Within r2SCAN, Sc₂Pd₃Zn₄ in C2/m, no. 12 is found to have a main component Vzz of the EFG tensor at Sc of 4.18 ×10²¹ V/m², a quadrupole asymmetry parameter for scandium of 0.11, a size of the Sc NMR quadrupolar coupling CQ of 22.2 MHz and a highest NQR transition frequency for Sc of 4.76 MHz.
Within r2SCAN+U, CaCrP2O7 in P-1 is found to have a main component Vzz of the EFG tensor at Ca of 2.89 ×10²¹ V/m², a quadrupole asymmetry parameter for calcium of 0.42, a size of the Ca NMR quadrupolar coupling CQ of 2.85 MHz, a highest NQR transition frequency for Ca of 0.600 MHz, a main component Vzz of the EFG tensor at Cr of -2.37 ×10²¹ V/m² and a quadrupole asymmetry parameter for chromium of 0.65.
Within r2SCAN+rVV10, CsKTlSb in Amm2, no. 38 is found to have a main component Vzz of the EFG tensor at Cs of 12.5 ×10²¹ V/m², a quadrupole asymmetry parameter for cesium of 0.50, a size of the Cs NMR quadrupolar coupling CQ of 1.04 MHz, a highest NQR transition frequency for Cs of 0.217 MHz, a main component Vzz of the EFG tensor at K of 1.63 ×10²¹ V/m² and a quadrupole asymmetry parameter for potassium of 0.41.
Ba₃Zn₂Ge₂ in C2/m, no. 12 was studied in r2SCAN, where its main component Vzz of the EFG tensor at Zn equals 9.99 ×10²¹ V/m², its quadrupole asymmetry parameter for zinc equals 0.42, its size of the Zn NMR quadrupolar coupling CQ equals 29.5 MHz, its highest NQR transition frequency for Zn equals 8.57 MHz, its main component Vzz of the EFG tensor at Ge equals 10.5 ×10²¹ V/m² and its quadrupole asymmetry parameter for germanium equals 0.56.
RbAg₃Br₆ in P1, no. 1 was studied in r2SCAN+rVV10, where its main component Vzz of the EFG tensor at Rb equals -1.55 ×10²¹ V/m², its quadrupole asymmetry parameter for rubidium equals 0.38, its size of the Rb NMR quadrupolar coupling CQ equals 5.02 MHz and its highest NQR transition frequency for Rb equals 2.57 MHz.
Sr₂Ag₃Al₄Sn in P4̄m2, no. 115 was studied in r2SCAN, where its main component Vzz of the EFG tensor at Sr equals 3.15 ×10²¹ V/m², its quadrupole asymmetry parameter for strontium equals 0.62, its size of the Sr NMR quadrupolar coupling CQ equals 23.3 MHz, its highest NQR transition frequency for Sr equals 3.75 MHz, its main component Vzz of the EFG tensor at Sn equals -10.2 ×10²¹ V/m² and its quadrupole asymmetry parameter for tin equals 0.00.
NbMnIr₂ in P4/mmm, no. 123 was studied in r2SCAN, where its main component Vzz of the EFG tensor at Nb equals -2.40 ×10²¹ V/m², its quadrupole asymmetry parameter for niobium equals 0.00, its size of the Nb NMR quadrupolar coupling CQ equals 18.6 MHz, its highest NQR transition frequency for Nb equals 3.10 MHz, its main component Vzz of the EFG tensor at Mn equals 0.78 ×10²¹ V/m² and its quadrupole asymmetry parameter for manganese equals 0.00.
Within r2SCAN, Ca₄Au₃In in Pmmm, no. 47 is found to have a main component Vzz of the EFG tensor at In of 5.52 ×10²¹ V/m², a quadrupole asymmetry parameter for indium of 0.18, a size of the In NMR quadrupolar coupling CQ of 103 MHz and a highest NQR transition frequency for In of 17.1 MHz.
Sr2MnPt2 in Immm was studied in r2SCAN, where its main component Vzz of the EFG tensor at Sr equals -5.94 ×10²¹ V/m², its quadrupole asymmetry parameter for strontium equals 0.94, its size of the Sr NMR quadrupolar coupling CQ equals 43.8 MHz, its highest NQR transition frequency for Sr equals 6.75 MHz, its main component Vzz of the EFG tensor at Mn equals 8.19 ×10²¹ V/m² and its quadrupole asymmetry parameter for manganese equals 0.90.
Ba₄Sb₂O₉ in P6₃/m, no. 176 was studied in r2SCAN, where its main component Vzz of the EFG tensor at Sb equals 8.41 ×10²¹ V/m², its quadrupole asymmetry parameter for antimony equals 0.00, its size of the Sb NMR quadrupolar coupling CQ equals 110 MHz and its highest NQR transition frequency for Sb equals 33.1 MHz.
Within r2SCAN, Hf₃AgC in Cmcm, no. 63 is found to have a main component Vzz of the EFG tensor at Ag of 9.85 ×10²¹ V/m², a quadrupole asymmetry parameter for silver of 0.46, a main component Vzz of the EFG tensor at C of 0.32 ×10²¹ V/m² and a quadrupole asymmetry parameter for carbon of 0.02.
Within r2SCAN, La₄Rh₂Sn in Cc, no. 9 is found to have a main component Vzz of the EFG tensor at Sn of -9.62 ×10²¹ V/m² and a quadrupole asymmetry parameter for tin of 0.65.